| Compound | Symmetry | Theory | Remark | Result |
|---|---|---|---|---|
| magnesium zinc oxide (Mg2ZnO3) | P-3m1 | DFT-PBEsol | - | unit cell volume (6 atoms) 56.83 Å³; volume per atom 9.471 Å³ |
| Ba3WO5I2 | Cmcm | DFT-r2SCAN | - | unit cell volume (44 atoms) 1074 Å³ |
| rubidium thallium palladium chloride (Rb2TlPdCl5) | Cmcm | DFT-r2SCAN | - | unit cell volume 1029 Å³; number of formula units Z 4; volume per atom 28.57 Å³ |
| aluminum rhodium tantalum oxide (AlRhTa2O8) | Imm2 | DFT-PBEsol | - | unit cell volume (Z = 2) 256.7 Å³ |
| zirconium sulfide (Zr9S2) | I4_1/amd | DFT-r2SCAN | - | unit cell volume 1851 Å³; number of atoms in the cell 88; volume per atom 21.03 Å³ |
| iron nickel boride (FeNi7B4) | Cmm2 | DFT-PBEsol | - | unit cell volume 204.3 Å³; number of formula units Z 2; volume per atom 8.512 Å³ |
| HfZrO4 | I-4m2 | SevenNet-l3i5 (machine-learned potential) | - | unit cell volume (12 atoms) 174.2 Å³ |
| copper manganese oxide (CuMnO2) | C2/m | DFT-PBEsol | - | unit cell volume (Z = 2) 89.36 Å³; volume per atom 11.17 Å³ |
| CsVO3 | Pbcm | DFT-r2SCAN | - | unit cell volume (20 atoms) 388.4 Å³; volume per atom 19.42 Å³ |
| intermetallic Pd5Sn | R32 | DFT-HSE06 | - | unit cell volume (hexagonal axes, Z = 3) 281.1 Å³ |
| aluminum indium antimonide (Al3InSb4) | P-43m | DFT (LDA) | - | unit cell volume 236.9 Å³; number of atoms in the cell 8 |
| AgMnTe2 | I-42d | DFT-r2SCAN | - | unit cell volume (16 atoms) 493.4 Å³; volume per atom 30.84 Å³ |
| sodium niobium sulfide (Na3NbS4) | I-42m | DFT-r2SCAN | - | unit cell volume 450.6 Å³; number of formula units Z 2; volume per atom 28.16 Å³ |
| BaLaMnRuO6 | I-4 | DFT-PBEsol | doubtful: a missing or small moment may come from starting with too little spin, or none | unit cell volume 238.0 Å³; number of formula units Z 2 |
| neptunium vanadium boride (NpVB4) | Pbam | DFT-r2SCAN | - | unit cell volume 244.3 Å³; number of formula units Z 4 |
| hafnium zirconium tungsten nitride (HfZr2W3N6) | P3 | DFT-PBEsol | - | unit cell volume 137.6 Å³; number of formula units Z 1 |